DFT results

## Y2ZrTaAs2 (Immm)
WC results
remark: doubtful: it includes the strain energy of another functional's geometry
energy of mixing ΔE_mix (reference states: YZrAs and YTaAs, both in space group I4/mmm): 16.24 meV per atom